r2SCAN+D4 predicts that europium(II,III) sulfide (I-43d) has a spin moment of Eu of 6.47 μB.